First-principles data

| Formula | Symmetry | Theory | Surface energy γ [J/m²] | Surface IP [eV] |
|---|---|---|---|---|
| Ni<sub>5</sub>O<sub>6</sub> | C2/m | r2SCAN+U, for its lowest face | 0.91 | 5.58 |